First-principles data

According to TPSSh, the sodium strontium antimonide NaSrSb (space group #194) (uniaxial strain ∥ [1-100]: +0.5%) has a calculated smallest direct gap of 0.328 eV, an energy relative to the unstrained cell of 0.027 meV/atom and a uniaxial stress, positive in tension of 0.075 GPa.
At the r2SCAN level, the yttrium iron germanide YFe2Ge2 (space group #139) shows a colour CIELAB (L*) of 73, a colour CIELAB (a*) of 3, a colour CIELAB (b*) of 5 and a colour CIELAB (C*) of 6.
At the r2SCAN with HSE06 band edges level, a-ZrO2 covered by crystalline Ru3Ni, interfacial oxygen 2 nm⁻² (remark: a learned potential made the glass; doubtful) shows a hole barrier of 3.101 eV.
According to r2SCAN+rVV10, NbSe3 (space group P21/m) (at 600 K) (remark: metallic, and in good metals electrons carry most of the heat; by PBEsol, their part is 2.9 W/(m K) at 300 K; the lattice part leaves out scattering by electrons, so may be too high) has a lattice thermal conductivity of 2.1 W/(m K), an isotopically pure lattice thermal conductivity of 2.1 W/(m K), a lattice thermal conductivity in 100 nm grains of 1.6 W/(m K), a lattice thermal diffusivity of 1.1 mm²/s, an isochoric heat capacity of 1.88 MJ/(m³ K) and a heat capacity weighted anharmonic linewidth percent of frequency of 2.6.
At the r2SCAN+rVV10 level, the lanthanum arsenide La2As (space group #139) shows a formation energy of -1.19 eV per atom.
According to r2SCAN+U, Ca1 Mn1 Ni1 O9 P2 (space group #62) has a magnetisation of 0.072 T.
According to r2SCAN, BiPtInO6 (space group P42nm) has a quadrupole coupling size (In) of 119 MHz and a highest NQR line (In) of 18.9 MHz.
At the r2SCAN with HSE06 band edges level, a tin substitutional on bismuth in bismuth aluminum oxide Bi2Al4O9 (space group #55) (at the defect's most favorable μ limit) shows a formation energy with Fermi level at valence band top (charge +1) of 0.12 eV, a formation energy with Fermi level at valence band top (charge 0) of 1.55 eV and a formation energy with Fermi level at valence band top (charge -1) of 3.71 eV.
According to r2SCAN shifted to the HSE06 gap, the tantalum oxide TaO2 (space group #88) has a calculated onset above band gap of 0.25 eV, an onset of direct absorption at 10 per μm of 1.74 eV, a direct absorption at 589 nm of 24 per μm and an efficiency of an ideal solar cell 0.5 μm thick by direct absorption of 24.5 %.
According to r2SCAN, intermetallic Pd8PtAl2 (space group #12) has a nearest neighbours (Pd–Al) of 2.69 Å, a nearest neighbours (Pd–Pd) of 2.70 Å and a nearest neighbours (Pd–Pt) of 2.70 Å.
At the r2SCAN level, B3 Ga1 N4 (space group #215) shows a bulk modulus of 320 GPa.
According to r2SCAN, intermetallic NiAu2Zn5 (space group #139) has a calculated band gap of 0.00 eV.
At the HSE06+BSE level, InPO4 (space group I41/amd) (on the lattice of LuPO4) shows a refractive index at 589 nm with excitons of 1.895. When unstrained InPO4 (orthorhombic, Cmcm) is measured, the refractive index is 1.623 (greatest principal value).
According to r2SCAN, the barium strontium tungsten oxide BaSr2WO6 (space group #14) has a quadrupole coupling size (Sr) of 48.7 MHz, a highest NQR line (Sr) of 7.58 MHz, a field gradient Vzz (W) of -6.98 ×10²¹ V/m² and a field gradient's asymmetry (W) of 0.93.
According to r2SCAN, the silver gold fluoride Ag3AuF12 (space group #2) has an elastic constant (C24) of 5.2 GPa, an elastic constant (C25) of -2.6 GPa, an elastic constant (C26) of -4.2 GPa, an elastic constant (C34) of 11.8 GPa, an elastic constant (C35) of 9.9 GPa and an elastic constant (C36) of 1.6 GPa.
According to PBE0, NaRhS2 (space group P-3m1) (-1% uniaxial strain along [11-20]) has a calculated band gap of 2.81 eV.